## KCaBiF6 in P-6, no. 174
r²SCAN results
volume of the conventional unit cell (Z = 1): 124.2 Å³

## Na2CeAu2Se4 in C2/m
r²SCAN results
volume of the conventional unit cell (18 atoms): 437.6 Å³
volume per atom: 24.31 Å³

## CaIn3Ge4 in I-4m2, no. 119
r²SCAN results
conventional cell volume: 437.6 Å³
number of formula units Z: 2

## Rb2KGaBi2 in Ibam, no. 72
r²SCAN+rVV10 results
unit cell volume (24 atoms): 975.8 Å³

## YOI in R-3m
rVV10 results
cell volume V (hexagonal axes, Z = 6): 431.7 Å³

## In7AlP7As in Pm, no. 6
PBE+D3 results
unit cell volume: 411.0 Å³
number of atoms in the cell: 16
volume per atom: 25.69 Å³

## Si6CGe5 in P3m1, no. 156
MACE-MPA-0 (machine-learned potential) results
unit cell volume: 239.2 Å³
number of formula units Z: 1

## CsKBe2Br6 in Cm, no. 8
HSE06 results
conventional cell volume: 689.7 Å³
number of formula units Z: 2
volume per atom: 34.49 Å³

## Ga2TeSe2 in P1, no. 1
r²SCAN results
unit cell volume (10 atoms): 276.1 Å³

## Sr2TiSnO6 in I4/m, no. 87
r²SCAN results
volume of the unit cell: 252.9 Å³
number of atoms in the cell: 20

## InAl6Sb3As4 in C2/m, no. 12
PBEsol results
conventional cell volume (Z = 2): 582.5 Å³

## Ga2Al10AsP7Sb4 in Cm, no. 8
PBEsol results
unit cell volume: 1121 Å³
number of atoms in the cell: 48
volume per atom: 23.34 Å³

## BaSrTi2O6 in Amm2
PET-MAD-S 1.6 (machine-learned potential) results
volume of the conventional unit cell: 249.2 Å³
number of atoms in the cell: 20

## Sc3AlN4 in P4/mmm, no. 123
LDA results
cell volume (8 atoms): 82.35 Å³

## Co2NBr in P3m1, no. 156
MACE-MPA-0 (machine-learned potential) results
conventional cell volume (4 atoms): 54.50 Å³

## Zr3Ni4Ge2Si2 in Immm
r²SCAN results
volume of the conventional unit cell: 319.6 Å³
number of formula units Z: 2
volume per atom: 14.53 Å³

## CeNi2As2 in I4/mmm
r²SCAN results
unit cell volume (10 atoms): 167.4 Å³

## HfV2Al4 in I4/mmm, no. 139
r²SCAN-L results
unit cell volume (Z = 2): 216.2 Å³

## WMoTe4 in P-6m2, no. 187
rev-vdW-DF2 results
volume of the conventional unit cell: 152.4 Å³
number of formula units Z: 1

## Zn3SSe2 in P3m1
PBE+D3(BJ) results
cell volume V: 130.4 Å³
number of atoms in the cell: 6
volume per atom: 21.73 Å³

## brannerite-type thorium titanate
SG4 results
cell volume V (18 atoms): 229.0 Å³

## Nd3SrN in Pm-3m
PET-OMat-S (machine-learned potential) results
cell volume (Z = 1): 144.7 Å³

## InAlAsSb in P3m1, no. 156
PBE+D3(BJ) results
unit cell volume: 115.9 Å³
number of formula units Z: 1

## Rh3In4 in R-3m, no. 166
PBEsol results
unit cell volume (hexagonal axes, Z = 3): 378.4 Å³
volume per atom: 18.02 Å³